With HSE06 + spin-orbit coupling, we obtain for trigonal InSiSe3 (P-31m) an undoped electrical conductivity over relaxation time at 900 K of 0.00040 ×10¹⁸ per Ω m s.